First-principles data

Within r²SCAN, Zr6Ni16Ge7 (Fm-3m) (remark: without LO-TO splitting) is found to have a maximum zone-center phonon frequency (no LO-TO splitting) of 311 1/cm.

ScV$_2$ (P6/mmm) (biaxial ε$_∥$ = +1%, (0001) plane) was studied in r²SCAN, where its cell length a equals 4.566 Å, its cell parameter along the c axis equals 2.755 Å, its crystallographic density D$_x$ equals 4.901 g cm⁻³, its average distance from each atom to its closest neighbor equals 2.676 Å, its distance from vanadium to the closest atom in its first coordination shell equals 2.636 Å and its maximum first-shell bond length around vanadium equals 2.975 Å.

Ta5Ni6Sn6 (Cm) was studied in r²SCAN, where its modulus of elasticity in shear equals 79 GPa and its Young's modulus E equals 201 GPa.

Within r²SCAN, Sb2O3 (P212121) is found to have a density-of-states mass of conduction electrons of 0.81 m0, an effective density of states for electrons at T = 300 K of 1.8e+19 cm^-3, an energy separation to the next conduction band of 0.22 eV, a hole mass of 2.3 m0, a hole DOS mass m$_{dh}$ of 4.1 m0 and a VB effective density of states at 300 K of 2.1e+20 cm^-3.